Simulation summary

HSE06 + SOC gives holes in As1 Rh1 Se1 (space group P2_13, cubic) a Seebeck coefficient (1e+18 cm⁻³ doping, 900 K) of 714 μV K⁻¹, a Seebeck coefficient (1e+19 cm⁻³ doping, 900 K) of 517 μV K⁻¹, a Seebeck coefficient (1e+20 cm⁻³ doping, 900 K) of 321 μV K⁻¹ and a Seebeck coefficient (1e+21 cm⁻³ doping, 900 K) of 141 μV K⁻¹.